AgZn14Ga intermetallic in Amm2, orthorhombic by DFT (r2SCAN) -> interband ε2 (3 eV) 10, interband ε2 (5 eV) 2.0
LaMgAu4Al2 in R-3m by DFT (r2SCAN) -> interband ε2 (0.5 eV) 80, interband ε2 (0.75 eV) 61, interband ε2 (1 eV) 46, interband ε2 (1.25 eV) 30, interband ε2 (1.5 eV) 18, interband ε2 (2 eV) 14
YCuIn intermetallic in Pmma, orthorhombic by DFT (r2SCAN) -> interband ε2 (3 eV) 13, interband ε2 (5 eV) 5.9
Heusler ErPd2In by DFT (r2SCAN) -> interband ε2 (0.5 eV) 60, interband ε2 (0.75 eV) 41, interband ε2 (1 eV) 34, interband ε2 (1.25 eV) 18, interband ε2 (1.5 eV) 8.7, interband ε2 (2 eV) 4.3
TbPt2In in P63/mmc by DFT (r2SCAN) -> interband ε2 (0.5 eV) 91, interband ε2 (0.75 eV) 50, interband ε2 (1 eV) 28, interband ε2 (1.25 eV) 23, interband ε2 (1.5 eV) 17, interband ε2 (2 eV) 13
Ba2Ir2Sn2B (barium iridium tin boride) in C2/m, monoclinic by DFT (r2SCAN) -> interband ε2 (3 eV) 8.7, interband ε2 (5 eV) 6.2
KScCu2P2 (potassium scandium copper phosphide) in P-3m1, trigonal by DFT (r2SCAN) -> interband ε2 (3 eV) 13, interband ε2 (5 eV) 5.9
Mg2Pd3Sn2 intermetallic in R3m, rhombohedral by DFT (r2SCAN) -> interband ε2 (0.5 eV) 89, interband ε2 (0.75 eV) 33, interband ε2 (1 eV) 20, interband ε2 (1.25 eV) 17, interband ε2 (1.5 eV) 12, interband ε2 (2 eV) 5.2
Ti3VCo2 intermetallic in P4/mmm, tetragonal by DFT (r2SCAN) -> interband ε2 (3 eV) 26, interband ε2 (5 eV) 8.2
Ba2MgAg4Ge3 (barium magnesium silver germanide) in P-4m2, tetragonal by DFT (r2SCAN) -> interband ε2 (3 eV) 9.2, interband ε2 (5 eV) 5.7
Rb2Cu2ZrSe4 (rubidium copper zirconium selenide) in C2/m, monoclinic by r2SCAN+rVV10 -> interband ε2 (3 eV) 3.6, interband ε2 (5 eV) 6.6
NiPd4Ag2 intermetallic in Cmmm, orthorhombic by DFT (r2SCAN) -> interband ε2 (0.5 eV) 78, interband ε2 (0.75 eV) 46, interband ε2 (1 eV) 35, interband ε2 (1.25 eV) 27, interband ε2 (1.5 eV) 22, interband ε2 (2 eV) 16
SrRh6SiBi3 in P-6m2, hexagonal by DFT (r2SCAN) -> interband ε2 (3 eV) 12, interband ε2 (5 eV) 7.2
Ti2Cu3Al intermetallic in P6_3/mmc, hexagonal by DFT (r2SCAN) -> interband ε2 (3 eV) 9.1, interband ε2 (5 eV) 6.9
Cs2KAg2Br7 (cesium potassium silver bromide) in I4/mmm, tetragonal by r2SCAN+rVV10 -> interband ε2 (0.5 eV) 7.0, interband ε2 (0.75 eV) 5.2, interband ε2 (1 eV) 6.2, interband ε2 (1.25 eV) 6.0, interband ε2 (1.5 eV) 3.3, interband ε2 (2 eV) 0.94
Mg2AuZn intermetallic in Fm-3m, cubic by DFT (r2SCAN) -> interband ε2 (0.5 eV) 12, interband ε2 (0.75 eV) 20, interband ε2 (1 eV) 27, interband ε2 (1.25 eV) 56, interband ε2 (1.5 eV) 48, interband ε2 (2 eV) 11
Sc4PdAu3 intermetallic in Pmmm, orthorhombic by DFT (r2SCAN) -> interband ε2 (0.5 eV) 45, interband ε2 (0.75 eV) 19, interband ε2 (1 eV) 8.9, interband ε2 (1.25 eV) 5.3, interband ε2 (1.5 eV) 5.3, interband ε2 (2 eV) 4.5
Sc2AuSi3 in Fmmm by DFT (r2SCAN) -> interband ε2 (0.5 eV) 47, interband ε2 (0.75 eV) 30, interband ε2 (1 eV) 26, interband ε2 (1.25 eV) 20, interband ε2 (1.5 eV) 22, interband ε2 (2 eV) 23
Ba2Ag15Sn2 intermetallic in R-3m, rhombohedral by DFT (r2SCAN) -> interband ε2 (3 eV) 4.3, interband ε2 (5 eV) 4.6
HfIrGe (hafnium iridium germanide) in P-62m, hexagonal by DFT (r2SCAN) -> interband ε2 (3 eV) 22, interband ε2 (5 eV) 14
MgAg3Ga2 in Cmmm by DFT (r2SCAN) -> interband ε2 (3 eV) 8.9, interband ε2 (5 eV) 3.3
CaSc2 intermetallic in P4/nmm, tetragonal by DFT (r2SCAN) -> interband ε2 (3 eV) 5.3, interband ε2 (5 eV) 3.2
Co3Ni in Pmm2 by DFT (r2SCAN) -> interband ε2 (0.5 eV) 35, interband ε2 (0.75 eV) 31, interband ε2 (1 eV) 29, interband ε2 (1.25 eV) 35, interband ε2 (1.5 eV) 39, interband ε2 (2 eV) 34
MgCu6Zn5 in Cmmm by DFT (r2SCAN) -> interband ε2 (3 eV) 14, interband ε2 (5 eV) 4.6
ScHCl in R-3m, rhombohedral by r2SCAN+rVV10 -> interband ε2 (0.5 eV) 9.3, interband ε2 (0.75 eV) 6.9, interband ε2 (1 eV) 6.0, interband ε2 (1.25 eV) 5.8, interband ε2 (1.5 eV) 6.6, interband ε2 (2 eV) 8.3
Mn2FeSnN (manganese iron tin nitride) in P4/mmm, tetragonal by DFT (r2SCAN) -> interband ε2 (0.5 eV) 38, interband ε2 (0.75 eV) 31, interband ε2 (1 eV) 31, interband ε2 (1.25 eV) 29, interband ε2 (1.5 eV) 25, interband ε2 (2 eV) 18
Y2MgNi2 intermetallic in Immm, orthorhombic by DFT (r2SCAN) -> interband ε2 (3 eV) 13, interband ε2 (5 eV) 4.2
La2AgIn intermetallic in Fm-3m, cubic by DFT (r2SCAN) -> interband ε2 (3 eV) 9.1, interband ε2 (5 eV) 5.0
BiNiSe (bismuth nickel selenide) in P2_13, cubic by DFT (r2SCAN) -> interband ε2 (3 eV) 17, interband ε2 (5 eV) 7.6
Ca2YPt4Ge3 (calcium yttrium platinum germanide) in P-4m2, tetragonal by DFT (r2SCAN) -> interband ε2 (0.5 eV) 75, interband ε2 (0.75 eV) 45, interband ε2 (1 eV) 32, interband ε2 (1.25 eV) 21, interband ε2 (1.5 eV) 19, interband ε2 (2 eV) 9.4
RhCuGa6 intermetallic in Cmmm, orthorhombic by DFT (r2SCAN) -> interband ε2 (3 eV) 15, interband ε2 (5 eV) 6.2
Sc2GaGe (scandium gallium germanide) in Amm2, orthorhombic by DFT (r2SCAN) -> interband ε2 (3 eV) 12, interband ε2 (5 eV) 12